First-principles data

LaFe2Ga9 (P6/mmm, hexagonal) by r²SCAN -> unit cell volume 205.9 Å³, number of atoms in the cell 12, volume per atom 17.16 Å³